r²SCAN gives Ba₅Sr₂Nb₃O₁₅ [I4, No. 79] an electron occupation of the 5p subshell per barium atom of 5.9, a Ba 5p-band center vs. EF (occupied states) of -10.57 eV, an electron occupation of the 4d subshell per niobium atom of 2.6, a Nb 4d-band center vs. EF (occupied states) of -3.03 eV, an electron occupation of the 2p subshell per oxygen atom of 5.1 and an O 2p-band center vs. EF (occupied states) of -1.58 eV. LC-ωPBE predicts that In₂Al₅P₃As₄ [R3m, No. 160] has a mean atomic volume of 22.5 Å³/atom.